First-principles data

Calculations on Ga2IrCu (Fm-3m) with PET-OMAD-S (machine-learned potential) yield a unit cell volume of 217.1 Å³ and a number of formula units Z of 4.
With revPBE, we obtain for PbCdNa2 (F-43m) a unit cell volume (Z = 4) of 440.0 Å³ and a volume per atom of 27.50 Å³.
Calculations on B8N7P (Cm) with PBE yield a unit cell volume of 211.8 Å³ and a number of atoms in the cell of 32.
With HSE06, we obtain for spinel In2CdO4 (Fd-3m) a unit cell volume of 776.2 Å³ and a number of formula units Z of 8.
With PBEsol, we obtain for h-RuZrP (P-62m) a unit cell volume (9 atoms) of 134.3 Å³.
With r2SCAN+U, we obtain for V9TiO10 (C2/c) a unit cell volume (Z = 4) of 814.4 Å³.
With BEEF-vdW, we obtain for PbHf2SiO8 (Cmm2) a unit cell volume (24 atoms) of 286.6 Å³.
Calculations on Zr3C2 (P63/mmc) with PBEsol yield a unit cell volume (10 atoms) of 154.5 Å³ and a volume per atom of 15.45 Å³.
Calculations on Hf7AlSr8N16 (C2/m) with r2SCANh yield a unit cell volume of 899.8 Å³ and a number of formula units Z of 2.
Calculations on Ga2SeS (P3m1) with PBE+D3(BJ) yield a unit cell volume of 370.8 Å³, a number of formula units Z of 4 and a volume per atom of 23.17 Å³.
Calculations on Pt2CoNi5 (Immm) with EAM (force field) yield a unit cell volume (16 atoms) of 184.7 Å³ and a volume per atom of 11.54 Å³.
With r²SCAN, we obtain for TiS (P-6m2) a unit cell volume of 29.73 Å³ and a number of formula units Z of 1.
Calculations on AlKRb2F6 (Fm-3m) with HSE06 yield a unit cell volume (Z = 4) of 666.0 Å³.
Calculations on Ge2SbInTe5 (P3m1) with rev-vdW-DF2 yield a unit cell volume of 266.4 Å³, a number of atoms in the cell of 9 and a volume per atom of 29.60 Å³.
Calculations on Cu2In2S3Se (C2) with PBEsol yield a unit cell volume (16 atoms) of 344.4 Å³ and a volume per atom of 21.53 Å³.
Calculations on TiCs2Ge3O9 (P-6c2) with r2SCAN+rVV10 yield a unit cell volume (30 atoms) of 455.4 Å³ and a volume per atom of 15.18 Å³.